First-principles data

hexagonal titanium cobalt silicide (TiCoSi) (P6_3mc)
functional: PET-OMat-S (machine-learned potential)
ΔH_f: -0.7 eV per atom

tetragonal Hf-Pt-In compound HfPt6In (P4/mmm)
functional: r2SCAN
unscreened intraband plasma energy: 3.64 eV
lowest principal unscreened plasma frequency: 3.54 eV
lowest volume plasmon energy E_p: 20.91 eV
solar absorptance of an opaque sample: 42 %
light transmittance τ_v of a 10 nm layer: 14 %
hyperbolic bandwidth: 0.00 eV

Sr2Cr0.75Al0.25TaO6 (Fm-3m), random alloy
functional: r2SCAN+U
remark: The cell didn't keep the structure that is given, since the atoms of one kind of site moved 0.18 Å together, so its values are those of a distorted form
ΔH_f: -3.3 eV per atom

cubic ZrO2 (Fm-3m)
functional: r2SCAN+rVV10
density: 6.25 g/cc
formation energy with respect to competing phases: 46 meV/atom
cohesive energy (E_coh): 7.63 eV per atom
experiment: density = 5.89 g/cm³ (cubic, single crystal); ZrO2 (phase not stated): cohesive energy = 7.6 eV per atom

monoclinic ScSeS (C2/m)
functional: r2SCAN
density: 4.01 g/cc
formation energy with respect to competing phases: 128 meV/atom
cohesive energy (E_coh): 4.81 eV per atom

rutile-type IrO2 (110) deposited on B1 MgO (100)
functional: r2SCAN+rVV10
shortest interatomic distance across the interface: 2.04 Å
interface dipole (ID): 1.92 eV

monoclinic C6H14Mo2N2O8S4Zn (P2_1)
functional: r2SCAN+rVV10
density: 2.53 g/cc

amorphous Si84Y16 oxide
functional: a learned potential
density: 2.613 g/cc
number density of atoms: 67.006 atoms/nm³
mean cationic coordination number: 4.312

hexagonal calcium chromium germanide (CaCrGe3) (P6_3/mmc)
functional: r2SCAN
ΔH_f: -0.3 eV per atom

BaGeO3 (I41/a)
functional: HSE06
total magnetic moment per atom: 0.0 μ_B/atom

triclinic C10H14N2O5 (P1)
functional: r2SCAN+rVV10
average volume per atom: 8 A^3/atom

HgMoO4 (C2/c)
functional: G0W0 with the Bethe-Salpeter equation (from r2SCAN)
lowest direct excitonic transition energy from G₀W₀ and the Bethe–Salpeter equation: 3.71 eV
computed exciton binding energy included in the optical gap: 0.53 eV

monoclinic barium strontium zinc phosphide (Ba2SrZn2P4) (C2/m)
functional: HSE06
computed electronic band gap: 0.5 eV

Li8NpO6 (R-3)
functional: r2SCAN+U
E_hull: 11 meV/atom
density: 4.45 g/cc

tetragonal cesium thallium chloride (Cs2TlCl5) (I4mm), (100) slab, 7.7 Å film
functional: r2SCAN
surface electron affinity χ: 4.6 eV

hexagonal Al5C3N (P6_3mc), at 300 K
functional: r2SCAN
median mean free path (MFP) of heat-conducting phonons: 45 nm
median phonon group velocity (heat-carrying modes): 5.4 km s⁻¹
κ-weighted median phonon relaxation time: 9.0 ps